HSE06 hybrid DFT predicts that Na₃B₃O₅(OH)₂ [Pnma] has a calculated electronic band gap of 6.41 eV.
HSEsol+SOC gives MgCu2SiSe3Te [Cm] a calculated electronic band gap of 1.74 eV.